At the r2SCAN level, intermetallic Sr₂Ag₂In [P4/mbm] shows an interband ε2 (0.5 eV) of 63, an interband ε2 (0.75 eV) of 30, an interband ε2 (1 eV) of 22, an interband ε2 (1.25 eV) of 19, an interband ε2 (1.5 eV) of 13 and an interband ε2 (2 eV) of 12.